Computed values

Within HSE06 with r²SCAN's spin-orbit shift, 1L-PbO/1L-phosphorene is found to have a calculated lower sheet's gap of 1.55 eV and a calculated upper sheet's gap of 3.56 eV.
Y6PSe2S3 (C2/m, #12) was studied in DFT-r2SCAN, where its field gradient Vzz (P) equals -0.09 ×10²¹ V/m², its field gradient's asymmetry (P) equals 0.45, its field gradient Vzz (Se) equals 1.14 ×10²¹ V/m² and its field gradient's asymmetry (Se) equals 0.30.
Within DFT-r2SCAN, HfTiCSe (R3m, #160) is found to have a formation energy of -1.21 eV per atom.
the PtS(110) [P42/mmc]/NiFe2O4(011) [Imma] [spinel (111)] interface was studied in r²SCAN+rVV10 with HSE06 band edges, where its valence offset (film less substrate) equals 1.25 eV and its conduction offset (film less substrate) equals 0.299 eV.
Ag3BeAlSi4O12 (Cc, #9) was studied in DFT-HSE06, where its volume equals 17.3 Å³ per atom.
IrPtGe (F-43m, #216) was studied in DFT-r2SCAN, where its absorption of a small sphere in water (400 to 700 nm) equals 21 μm²/μm³ and its absorption of a small sphere in water (700 to 1350 nm) equals 5.8 μm²/μm³.
Within HSE06+BSE, AgBO2 (I-42d) is found to have a binding energy of the lowest direct exciton of 0.469 eV and a refractive index at 589 nm with excitons of 2.102.
Mg2InPN4 (Pmn21, #31) was studied in strained cells' stresses (r²SCAN), where its longitudinal modulus, as AMSET was given it equals 272 GPa.
Within BEEF-vdW, rhombohedral As2Te3 (+0.8% biaxial strain in the (0001) plane) is found to have a calculated band gap of 0.23 eV. In experiments on unstrained As2Te3 (amorphous), the optical gap is 0.83 eV (300 K, liquid quenched).
Within DFT-r2SCAN, a random substitutional alloy of Zn0.857Mg0.143V2O6 (C2/m, #12) is found to have a volume of 11.2 Å³ per atom.
Within DFT-r2SCAN, TiCoIrIn (F-43m) is found to have a reflectance (450 nm) of 57 %, a reflectance (550 nm) of 53 %, a reflectance (633 nm) of 47 % and a reflectance (650 nm) of 47 %.
Na2In2Te3S (C2, #5) was studied in r²SCAN+rVV10, where its formation energy equals -0.79 eV per atom.